We ran r²SCAN on amorphous zirconium aluminum oxynitride (Al/(Zr+Al) = 0.23, N/(N+O) = 0.19) (remark: a learned potential made the glass) and found that its static dielectric constant is 22.2.
We ran r²SCAN on NiRhZnIn (Pmmm, no. 47) and found that its resistivity times mean free path along worst axis is 22.4 ×10⁻¹⁶ Ω m².
When Ba3Sn2S7 (P21/c, no. 14) is calculated with r2SCAN+rVV10, the bulk modulus is 34 GPa.
We ran r2SCAN+rVV10 on Ce3ScO4Br4 (Amm2, no. 38) and found that its net magnetic moment is 0.00 μB/atom.
When Na2NbO3F (I4mm, no. 107) is calculated with GGA-PBEsol, the hole mass (harmonic mean over directions) is 1.625 m_e.
We ran r2SCAN+rVV10 on amorphous Hf65Nb35 oxide (remark: a learned potential made the glass) and found that its density is 7.698 g/cm³, its Young's modulus is 130.767 GPa, its mean coordination of the cations is 6.312, its mean bond length is 2.068 Å and its formation energy is -3.402 eV/atom.
We ran r2SCAN+rVV10 on Na3GdAt6 (C2, no. 5) and found that its nearest neighbours (Gd–At) is 3.15 Å and its nearest neighbours (Na–At) is 3.22 Å.
We ran r2SCAN+U on Ba3VO5 (P4/ncc, no. 130) (remark: has imaginary modes) and found that its most imaginary phonon frequency is -51 cm-1 and its highest phonon frequency is 813 cm-1.
We ran HSE on AgCuIn2Sn2S8 (Imm2, no. 44) and found that its electronic permittivity is 7.11, its refractive index is 2.67, its birefringence is 0.044, its reflectance below the gap is 0.207 and its electronic polarisability is 48.7 Å³ per formula unit.
We ran r2SCAN+rVV10 on trifluoroarsine (AsF3) (Pna21, no. 33) and found that its electron density of states mass is 3.2 m_e, its effective density of conduction states at 300 K is 1.4e+20 per cm³, its distance to the next conduction band is 0.00 eV, its hole mass is 2.0 m_e, its hole density of states mass is 2.0 m_e and its effective density of valence states at 300 K is 7.3e+19 per cm³.
We ran r²SCAN on Sr5Mg4Ga4 (I4/m) and found that its resistivity times mean free path along worst axis is 38.6 ×10⁻¹⁶ Ω m² and its spin polarisation of current is -23 %.
When Pt at the Ta position (site 1 of 2) in 6R-tantalum(IV) selenide (R3m, no. 160) (1-in-8 replacement) is calculated with HSE12, the density of states within about 0.4 eV of the Fermi level is 0.361 states/eV per atom.